First-principles data

We ran DFT (r2SCAN) on Bi2InPt7P2 in No. 139 and found that its formation enthalpy is -0.50 eV/atom.
We ran DFT (r2SCAN) on SrCaAu2Ge2 in P-3m1 and found that its formation enthalpy is -0.73 eV/atom.